DFT results

* HfZrSiO₆ (P2, no. 3): PBE cell volume (Z = 1) 189.0 Å³, volume per atom 21.00 Å³
* Rb2LaCeSe4 (P2/m): r2SCAN+rVV10 unit cell volume 266.2 Å³, number of atoms in the cell 8
* NiAs-type AlP (P63/mmc): LDA volume of the conventional unit cell 62.52 Å³, number of atoms in the cell 4, volume per atom 15.63 Å³
* InZnAg₂ (I4̄m2, no. 119): MACE-MPA-0 (machine-learned potential) volume of the conventional unit cell (Z = 2) 148.3 Å³, volume per atom 18.54 Å³
* MoTaSe₄ (Cm, no. 8): rVV10 conventional cell volume 263.5 Å³, number of atoms in the cell 12
* ordered Mg₀.₅Hg₀.₅Te (I4̄2d, no. 122): AM05 cell volume V 552.2 Å³, number of atoms in the cell 16
* Ba3O2Cl2 (C2/m): r2SCAN+rVV10 unit cell volume (14 atoms) 418.0 Å³
* Al₄GaAs₂P₃ (I4̄m2, no. 119): TM conventional cell volume 422.8 Å³, number of formula units Z 2, volume per atom 21.14 Å³